First-principles data

We ran r²SCAN linear response on tetragonal Mn2Ir (I4/mmm, no. 139) (transition: Néel) and found that its mean-field Néel temperature by linear response is 1467 K, its Curie-Weiss temperature by linear response is -1618 K, its magnon bandwidth by linear response is 314 meV and its magnon speed by linear response is 65.2 km/s.